Simulation summary

Compound & Space group & Theory & Result \\
\hline
BiGa$_{4}$Sb$_{2}$Te & I$\bar{4}$2m, tetragonal & r²SCAN+rVV10 & EFG tensor eigenvalue V$_{zz}$ for Ga 5.61 ×10²¹ V/m²; EFG asymmetry parameter η at the Ga site 0.13; magnitude of the Ga quadrupole coupling constant 23.2 MHz; highest nuclear quadrupole resonance frequency of gallium 11.6 MHz; EFG tensor eigenvalue V$_{zz}$ for Bi -3.25 ×10²¹ V/m²; EFG asymmetry parameter η at the Bi site 0.00 \\
Co$_{3}$WP$_{6}$O$_{24}$ & P1, triclinic & r²SCAN+U & EFG tensor eigenvalue V$_{zz}$ for W -3.66 ×10²¹ V/m²; EFG asymmetry parameter η at the W site 0.64 \\
Ga$_{6}$TiSc & P4/mmm, tetragonal & r2SCAN meta-GGA & EFG tensor eigenvalue V$_{zz}$ for Sc -0.03 ×10²¹ V/m²; EFG tensor eigenvalue V$_{zz}$ for Ti -0.21 ×10²¹ V/m²; EFG asymmetry parameter η at the Ti site 0.00; magnitude of the Ti quadrupole coupling constant 1.24 MHz; highest nuclear quadrupole resonance frequency of titanium 0.266 MHz \\
Ni$_{4}$CaSi$_{4}$ & I4/m, tetragonal & r2SCAN meta-GGA & EFG tensor eigenvalue V$_{zz}$ for Ca 3.54 ×10²¹ V/m²; EFG asymmetry parameter η at the Ca site 0.00; magnitude of the Ca quadrupole coupling constant 3.49 MHz; highest nuclear quadrupole resonance frequency of calcium 0.748 MHz; EFG tensor eigenvalue V$_{zz}$ for Ni 1.32 ×10²¹ V/m²; EFG asymmetry parameter η at the Ni site 0.56 \\
CrCuF$_{5}$ & C2/m, monoclinic & r²SCAN+U & EFG tensor eigenvalue V$_{zz}$ for Cu -18.5 ×10²¹ V/m²; EFG asymmetry parameter η at the Cu site 0.01; magnitude of the Cu quadrupole coupling constant 98.5 MHz; highest nuclear quadrupole resonance frequency of copper 49.2 MHz; EFG tensor eigenvalue V$_{zz}$ for Cr 1.09 ×10²¹ V/m²; EFG asymmetry parameter η at the Cr site 0.24 \\
Ga$_{2}$Zn$_{5}$Pt$_{4}$ & P2/m, monoclinic & r2SCAN meta-GGA & EFG tensor eigenvalue V$_{zz}$ for Ga 16.6 ×10²¹ V/m²; EFG asymmetry parameter η at the Ga site 0.64; magnitude of the Ga quadrupole coupling constant 68.5 MHz; highest nuclear quadrupole resonance frequency of gallium 36.5 MHz \\
Pd$_{4}$Sr$_{4}$Si & P4$_{2}$/n, tetragonal & r2SCAN meta-GGA & EFG tensor eigenvalue V$_{zz}$ for Sr -7.24 ×10²¹ V/m²; EFG asymmetry parameter η at the Sr site 0.16; magnitude of the Sr quadrupole coupling constant 53.4 MHz; highest nuclear quadrupole resonance frequency of strontium 8.88 MHz; EFG tensor eigenvalue V$_{zz}$ for Pd -8.44 ×10²¹ V/m²; EFG asymmetry parameter η at the Pd site 0.61 \\
InMgY$_{6}$ & P4/mmm, tetragonal & r2SCAN meta-GGA & EFG tensor eigenvalue V$_{zz}$ for Mg -0.30 ×10²¹ V/m²; EFG asymmetry parameter η at the Mg site 0.00; magnitude of the Mg quadrupole coupling constant 1.46 MHz; highest nuclear quadrupole resonance frequency of magnesium 0.437 MHz; EFG tensor eigenvalue V$_{zz}$ for In 0.86 ×10²¹ V/m²; EFG asymmetry parameter η at the In site 0.00 \\
Sn$_{2}$InSe$_{4}$ & I$\bar{4}$2d, tetragonal & r²SCAN+rVV10 & EFG tensor eigenvalue V$_{zz}$ for Se -16.5 ×10²¹ V/m²; EFG asymmetry parameter η at the Se site 0.53 \\
CuS$_{2}$C$_{2}$N$_{2}$ & P$\bar{1}$, triclinic & r²SCAN+rVV10 & EFG tensor eigenvalue V$_{zz}$ for N -2.36 ×10²¹ V/m²; EFG asymmetry parameter η at the N site 0.87; magnitude of the N quadrupole coupling constant 1.17 MHz; highest nuclear quadrupole resonance frequency of nitrogen 1.13 MHz; EFG tensor eigenvalue V$_{zz}$ for S 19.7 ×10²¹ V/m²; EFG asymmetry parameter η at the S site 0.53 \\
UBi$_{2}$Cs$_{3}$Te$_{6}$ & C2/m, monoclinic & r²SCAN+rVV10 & EFG tensor eigenvalue V$_{zz}$ for Bi -5.60 ×10²¹ V/m²; EFG asymmetry parameter η at the Bi site 0.02; magnitude of the Bi quadrupole coupling constant 57.2 MHz; highest nuclear quadrupole resonance frequency of bismuth 9.53 MHz \\
RuOF$_{3}$ & P2$_{1}$2$_{1}$2$_{1}$, orthorhombic & r2SCAN meta-GGA & EFG tensor eigenvalue V$_{zz}$ for Ru -9.63 ×10²¹ V/m²; EFG asymmetry parameter η at the Ru site 0.79; magnitude of the Ru quadrupole coupling constant 107 MHz; highest nuclear quadrupole resonance frequency of ruthenium 29.3 MHz; EFG tensor eigenvalue V$_{zz}$ for O -7.71 ×10²¹ V/m²; EFG asymmetry parameter η at the O site 0.86 \\
AlPt$_{8}$La$_{3}$ & R3m, rhombohedral & r2SCAN meta-GGA & EFG tensor eigenvalue V$_{zz}$ for Al -1.85 ×10²¹ V/m²; EFG asymmetry parameter η at the Al site 0.00; magnitude of the Al quadrupole coupling constant 6.56 MHz; highest nuclear quadrupole resonance frequency of aluminum 1.97 MHz \\
C$_{13}$H$_{14}$N$_{4}$OS & P2$_{1}$, monoclinic & r²SCAN+rVV10 & EFG tensor eigenvalue V$_{zz}$ for O -14.8 ×10²¹ V/m²; EFG asymmetry parameter η at the O site 0.33; magnitude of the O quadrupole coupling constant 9.13 MHz; highest nuclear quadrupole resonance frequency of oxygen 2.68 MHz; EFG tensor eigenvalue V$_{zz}$ for S 15.8 ×10²¹ V/m²; EFG asymmetry parameter η at the S site 0.43 \\
LaIr2SnP & P4/nmm & r2SCAN meta-GGA & EFG tensor eigenvalue V$_{zz}$ for P -1.93 ×10²¹ V/m²; EFG asymmetry parameter η at the P site 0.00 \\
BaYb2I6 & P-31m & r²SCAN+rVV10 & EFG tensor eigenvalue V$_{zz}$ for Ba 0.25 ×10²¹ V/m²; EFG asymmetry parameter η at the Ba site 0.00; magnitude of the Ba quadrupole coupling constant 1.44 MHz; highest nuclear quadrupole resonance frequency of barium 0.718 MHz; EFG tensor eigenvalue V$_{zz}$ for Yb -0.67 ×10²¹ V/m²; EFG asymmetry parameter η at the Yb site 0.00 \\